Computed values

[r²SCAN] Ca4As2S (space group #122): unit cell volume (28 atoms) = 688.0 Å³
[r²SCAN] cubic antiperovskite Mg3AsN: volume of the unit cell (Z = 1) = 73.95 Å³
[MACE-MPA-0 (machine-learned potential)] TiGa3O6 (space group #146): conventional cell volume (hexagonal axes) = 308.3 Å³, number of atoms in the cell = 30
[GGA-PBEsol] Sc4SbP2S (space group #65): volume of the unit cell = 308.7 Å³, number of formula units Z = 2
[GGA-PBE] SnGeSeTe (space group #160): cell volume V (hexagonal axes) = 340.6 Å³, number of atoms in the cell = 12
[r²SCAN] TaNb2IrNi2 (space group #139): volume of the unit cell = 353.5 Å³, number of formula units Z = 4, volume per atom = 14.73 Å³
[GGA-PBEsol] NbGeO4 (space group P2/c): cell volume (12 atoms) = 125.3 Å³
[MACE-MPA-0 (machine-learned potential)] Hg5S4Se (space group #160): cell volume V (hexagonal axes) = 836.6 Å³, number of formula units Z = 3
[r²SCAN] CsZnAlF6 (space group #74): cell volume = 519.1 Å³, number of formula units Z = 4, volume per atom = 14.42 Å³
[GGA-PBEsol] Cu2Al4AsPSe4 (space group #21): cell volume V (Z = 2) = 513.0 Å³, volume per atom = 21.38 Å³
[PET-OMat-S (machine-learned potential)] LaNiHgSi (space group Cmmm): cell volume V = 332.8 Å³, number of formula units Z = 4
[GGA-PBEsol] KI5O13 (space group #5): unit cell volume = 628.5 Å³, number of formula units Z = 2, volume per atom = 16.54 Å³
[r²SCAN] Zr2PdZn (space group #139): unit cell volume = 146.1 Å³, number of atoms in the cell = 8, volume per atom = 18.26 Å³
[r²SCAN] Ti3CS (space group #63): volume of the conventional unit cell = 258.2 Å³, number of formula units Z = 4
[GGA-PBEsol] YbAg2 (space group #227): conventional cell volume = 487.7 Å³, number of formula units Z = 8
[SOGGA] Hf2AlC MAX phase: unit cell volume = 129.5 Å³, number of formula units Z = 2
[HSE] Rb2PdBr4 (space group #139): volume of the unit cell = 548.0 Å³, number of formula units Z = 2, volume per atom = 39.14 Å³
[r²SCAN] Mg6ZnHgSe6Te2 (space group #8): cell volume = 890.4 Å³, number of formula units Z = 2
[r²SCAN] CsKNa2Li12Si4O16 (space group I4/m): cell volume V = 769.7 Å³, number of formula units Z = 2
[rigid-ion Morse (force field)] ilmenite MgTiO3: unit cell volume (hexagonal axes, 30 atoms) = 317.1 Å³
[SevenNet-0 (machine-learned potential)] Sr2RhFeGe2 (space group #115): cell volume V = 136.5 Å³, number of atoms in the cell = 6, volume per atom = 22.75 Å³
[rev-vdW-DF2] AuBS2 (space group #122): unit cell volume (16 atoms) = 256.4 Å³
[r²SCAN] BaLa9Al2N8 (space group P4mm): volume of the unit cell (Z = 1) = 426.4 Å³
[r²SCAN] HfNbNi2 (space group #12): unit-cell volume = 243.7 Å³, number of formula units Z = 4
[GGA-PBE] MoCoSi2 (space group P4/mmm): unit cell volume = 49.99 Å³, number of atoms in the cell = 4
[GGA-PBEsol] Sn3CdS2Se2 (space group R-3m): volume of the unit cell (hexagonal axes) = 576.6 Å³, number of formula units Z = 3
[r²SCAN] NaNbSe2 (space group #160): unit-cell volume (hexagonal axes) = 244.8 Å³, number of formula units Z = 3, volume per atom = 20.40 Å³
[r²SCAN] HfZrFeCo (space group F-43m): conventional cell volume (16 atoms) = 256.3 Å³, volume per atom = 16.02 Å³
[r²SCAN] Zn2InAl3O8 (space group #166): unit cell volume (hexagonal axes, 42 atoms) = 429.3 Å³
[HISS] RuAl3 (space group C2/c): cell volume = 237.3 Å³, number of atoms in the cell = 16
[GGA-PBEsol] MnP-type PtSi: unit cell volume = 119.1 Å³, number of atoms in the cell = 8, volume per atom = 14.89 Å³
[GGA-PBEsol] V2Fe5 (space group I4/mmm): cell volume V (14 atoms) = 158.7 Å³